r²SCAN gives LaPd₆Si₃ in #90 a unit cell volume (20 atoms) of 342.6 Å³.
rev-vdW-DF2 gives ordered Hg₀.₅Cd₀.₅Te in #216 a unit cell volume (64 atoms) of 2338 Å³ and a volume per atom of 36.53 Å³.
GGA-PBEsol predicts that Sr₂NbSnO₆ in #123 has a unit cell volume of 133.8 Å³, a number of atoms in the cell of 10 and a volume per atom of 13.38 Å³.
r²SCAN gives Sr₂InRh₃O₈ in #160 a unit cell volume (hexagonal axes) of 596.8 Å³ and a number of formula units Z of 3.
revPBE gives LaFeSi in #129 a unit cell volume (Z = 2) of 123.8 Å³.
PET-OMAD-S (machine-learned potential) gives Mg₂CdO₃ in #47 a unit cell volume (12 atoms) of 129.7 Å³.
HSE gives PbBi₂SnO₆ in #146 a unit cell volume (hexagonal axes) of 484.7 Å³ and a number of atoms in the cell of 30.
GGA-PBEsol predicts that Al₅N₄Sb in #119 has a unit cell volume (Z = 2) of 269.4 Å³.
r²SCAN+rVV10 predicts that Cs₂TeF₆ in #159 has a unit cell volume of 369.0 Å³ and a number of atoms in the cell of 18.
SevenNet-0 (machine-learned potential) predicts that MnIn in #221 (remark: not the ground state) has a unit cell volume of 36.74 Å³ and a number of atoms in the cell of 2.
r²SCAN+rVV10 gives Hg₂In₈SnSe₃S₁₃ in #8 a unit cell volume of 1279 Å³ and a number of atoms in the cell of 54.
GGA-PBE gives MgIn2Sn in Cmmm a unit cell volume (Z = 2) of 206.7 Å³.
r²SCAN predicts that Zr₄AlSn in #97 has a unit cell volume of 263.5 Å³ and a number of formula units Z of 2.
GGA-PBEsol gives CoNi₂Sn₂S₂ in #12 a unit cell volume of 217.2 Å³ and a number of atoms in the cell of 14.
GGA-PBEsol gives Nb₄CuSn in #97 a unit cell volume of 209.7 Å³ and a number of formula units Z of 2.
SCAN+rVV10 predicts that K₂RhO₂F in #164 has a unit cell volume of 82.34 Å³ and a number of atoms in the cell of 6.